DFT results

[r²SCAN+U] monoclinic La2MnVO6 (lanthanum manganese vanadium oxide) (P2_1/c): isochoric specific heat at 298 K = 0.429 J/(g K)
[r²SCAN+rVV10] hexagonal CrSeS (P6_3mc): layer thickness between outermost nuclei = 3.03 Å, layer strain when freed = -0.2 %, layer spacing in the crystal = 6.24 Å, shortest contact between layers = 3.71 Å
[r²SCAN+rVV10] rhombohedral Ba3V2S8 (barium vanadium sulfide) (R-3m): electron density of states mass = 5.6 m_e, effective density of conduction states at 300 K = 3.3e+20 per cm³, distance to the next conduction band = 0.16 eV, hole mass = 0.74 m_e, hole density of states mass = 1.6 m_e, effective density of valence states at 300 K = 5e+19 per cm³
[r²SCAN+rVV10] C6H16CdN2O11 (C2/c): field gradient Vzz (N) = -6.63 ×10²¹ V/m², field gradient's asymmetry (N) = 0.41, quadrupole coupling size (N) = 3.28 MHz, highest NQR line (N) = 2.80 MHz, field gradient Vzz (Cd) = 6.92 ×10²¹ V/m², field gradient's asymmetry (Cd) = 0.71
[DFT-r2SCAN] FeNi4Pt (C2/m): sizes of spin moments (with spin-orbit coupling, Fe) = 3.20 μB, sizes of spin moments (with spin-orbit coupling, Ni) = 0.80 μB, sizes of spin moments (with spin-orbit coupling, Pt) = 0.39 μB, net spin moment (with spin-orbit coupling) = 6.38 μB per formula unit
[r²SCAN with HSE06 band edges] tetragonal ZnGa2GeN4 (I-42m), Al substitutional on Ge (remark: further charges may be stable): unpaired electrons (charge 0) = 1, unpaired electrons (charge -1) = 0.00
[r²SCAN+rVV10 with HSE06 band edges] fcc Ag (100) on a double perovskite Ca3WO6 (001) substrate (remark: this method failed a lab check: a barrier's change between two metals on one substrate): electron barrier = 1.25 eV, hole barrier = 3.37 eV
[r²SCAN+U] tetragonal BiNiIrO6 (bismuth nickel iridium oxide) (P4_2nm), at 300 K: median free path (heat carriers) = 73 nm, median speed (heat carriers) = 2.9 km/s, median lifetime (heat carriers) = 19 ps